* CsRb2CeCl6 (space group P2_1/c): r2SCAN+U unit cell volume (20 atoms) 750.4 Å³
* HfZr2TiO8 (space group Cmmm): PET-MAD-S 1.6 (machine-learned potential) unit cell volume 291.7 Å³, number of atoms in the cell 24
* Ag5Cu (space group P4/mmm): DFT (r2SCAN) unit cell volume (Z = 1) 97.98 Å³
* TaP2 (space group C2/m): DFT (r2SCAN) unit cell volume (Z = 4) 191.2 Å³
* C2N2Te3 (space group Pnma): rVV10 unit cell volume (Z = 4) 714.0 Å³, volume per atom 25.50 Å³
* Au2AgSn3 (space group P-6m2): DFT (r2SCAN) unit cell volume (Z = 2) 276.1 Å³
* Zn2SiO4 (space group I-42m): DFT (r2SCAN) unit cell volume 171.9 Å³, number of formula units Z 2
* BaCaCuGe (space group R3m): PET-OMat-S (machine-learned potential) unit cell volume (hexagonal axes) 390.1 Å³, number of formula units Z 3
* TiZrTa2N4 (space group Pmm2): AM05 unit cell volume 83.84 Å³, number of formula units Z 1
* KBiO2 (space group C2/c): DFT (r2SCAN) unit cell volume 305.7 Å³, number of atoms in the cell 16
* CaB2Se4 (space group I4/m): DFT (r2SCAN) unit cell volume 308.6 Å³, number of formula units Z 2
* ScLa2 (space group C2/c): DFT-PBEsol unit cell volume (Z = 4) 369.5 Å³
* HfTi2SiO8 (space group Pm): DFT (r2SCAN) unit cell volume 123.2 Å³, number of formula units Z 1
* TiVRh (space group P2/c): DFT (r2SCAN) unit cell volume 344.6 Å³, number of formula units Z 8
* rock-salt ZrC (space group Fm-3m): DFT-PBE unit cell volume (Z = 4) 104.7 Å³
* ZrSe2S (space group P2_1/m): r2SCAN+rVV10 unit cell volume 184.0 Å³, number of formula units Z 2, volume per atom 23.00 Å³